Calculated properties

Nd3NiAlS7 (neodymium nickel aluminum sulfide) (space group #173) was studied in r²SCAN, where its modulus of rigidity (G) equals 32.7 GPa, its Young modulus equals 83.9 GPa, its Poisson's coefficient ν equals 0.28, its theoretical density equals 4.71 g/cc, its bulk modulus equals 64.1 GPa and its A_U equals 0.37.
Within r²SCAN, Sc5SiS4 (space group #87) is found to have a Drude plasma frequency of 4.67 eV, a root-mean-square Fermi velocity of 6.14 ×10⁵ m/s, a λ × ρ_0 of 14.8 ×10⁻¹⁶ Ω m², a minimum plasma frequency of 4.40 eV, an ω_p,max of 5.17 eV and a ρλ product along the best axis of 12.1 ×10⁻¹⁶ Ω m².
CeHgF6 (space group Fm-3m) was studied in r²SCAN, where its formation energy relative to the convex hull equals 81 meV/atom, its cohesive energy (E_coh) equals 4.24 eV per atom, its theoretical density equals 4.29 g/cc and its energy of formation including the spin-orbit interaction equals -3.017 eV per atom.
the Ta-Ti compound TaTi (space group #187) (periodic 3/3 multilayer) was studied in PET-MAD-S 1.6 (machine-learned potential), where its volume equals 18.0 A^3/atom.
Within r2SCAN+U, Ba2UZrO6 (barium uranium zirconium oxide) (space group #12) is found to have a b-axis hole mass m_h,b of 4.0 m_e and a m_h* along a of 8.0 m_e.
V2Mo3H (vanadium molybdenum hydride) (space group #119) was studied in phonons alone in r2SCAN, at 300 K, where its electron λ_mfp (300 K, r2SCAN) equals 12.9 nm.
Within HSE, BaLa(BO3)2 (space group #148) is found to have a theoretical E_g (one spin channel) of 6.73 eV.
CsAcTiS4 (cesium actinium titanium sulfide) (space group #11) was studied in r2SCAN+rVV10, where its occupation n_3p per S atom equals 4.7 and its mean energy of the filled sulfur 3p states measured from the valence band edge equals -1.46 eV.